HSE06+SOC run on Au3P11 (Cm, #8), free carriers (electrons) finished: Seebeck coefficient at 900 K (doping 1e+18 per cm³) = -648 μV/K, Seebeck coefficient at 900 K (doping 1e+19 per cm³) = -477 μV/K, Seebeck coefficient at 900 K (doping 1e+20 per cm³) = -282 μV/K, Seebeck coefficient at 900 K (doping 1e+21 per cm³) = -106 μV/K
HSE06+SOC run on anti-Ruddlesden–Popper Ca4Bi2O, free carriers (electrons) finished: Seebeck coefficient at 900 K (doping 1e+18 per cm³) = -490 μV/K, Seebeck coefficient at 900 K (doping 1e+19 per cm³) = -318 μV/K, Seebeck coefficient at 900 K (doping 1e+20 per cm³) = -164 μV/K
r2SCAN+SOC run on paraelectric SbSI, free carriers (electrons) finished: Seebeck coefficient at 900 K (doping 1e+18 per cm³) = -652 μV/K, Seebeck coefficient at 900 K (doping 1e+19 per cm³) = -454 μV/K, Seebeck coefficient at 900 K (doping 1e+20 per cm³) = -258 μV/K, Seebeck coefficient at 900 K (doping 1e+21 per cm³) = -86 μV/K
HSE06+SOC run on Bi4GeSe7 (P-3m1, #164), free carriers (electrons) finished: Seebeck coefficient at 900 K (doping 1e+19 per cm³) = -171 μV/K, Seebeck coefficient at 900 K (doping 1e+20 per cm³) = -112 μV/K